DFT results

| Formula | Symmetry | Theory | Remark | Result |
|---|---|---|---|---|
| ZnPdCaSi2 | No. 119 | DFT-r2SCAN | - | B0 100 GPa |
| amorphous Si45N39C16 at 2.666 g/cm³ | - | r²SCAN+rVV10 | a learned potential made the glass; this method failed its lab check; its conductivities tend to be low | diffuson thermal conductivity (Allen-Feldman) at room temperature 1.28 W/mK; thermal diffusivity (300 K) 0.657 mm²/s |
| Hf2C | No. 227 | PBEsol+SOC | - | ħω_p 2.9 eV; ⟨v_F²⟩^(1/2) 0.41 ×10⁶ m/s; spin-summed Fermi-level DOS 0.32 per eV per atom; λ 0.16; electron–phonon transport coupling constant λtr 0.19; phonon energy at which the cumulative transport electron-phonon coupling reaches half its total 18 meV |
| Au4Mg6Sr | No. 187 | DFT-r2SCAN | - | worst-axis ρ0λ 21.9 ×10⁻¹⁶ Ω m² |
| Ni5GaS | P4/mmm | DFT-r2SCAN | - | unscreened free-carrier plasma energy ħω_p 2.88 eV; minimum unscreened plasma energy over polarizations 2.81 eV; lowest bulk plasmon energy 20.51 eV; localized surface plasmon resonance quality factor −ε1/ε2 at 633 nm 0.34; solar absorptivity of the opaque material 37 %; daylight transmittance of a 10 nm film 24 % |
| TaNbP3O12 | No. 161 | DFT-HSE06 | - | high-frequency dielectric constant 3.07; refr. index 1.75; double refraction 0.019; normal-incidence reflectance below the band gap 0.075; electronic polarizability 23.9 Å³ per formula unit |
| antifluorite K2Po | - | r²SCAN+rVV10 | - | K 3p orbital occupancy per atom 6.0; centroid of the occupied K 3p PDOS (E_VBM = 0) -13.60 eV; Po 6p orbital occupancy per atom 5.3; centroid of the occupied Po 6p PDOS (E_VBM = 0) -0.23 eV |
| CsGa3(SeO3)2F6 | P63mc | r²SCAN+SOC | - | valence-band spin-splitting energy 0.00 meV; magnitude of the conduction-band spin splitting 10 meV |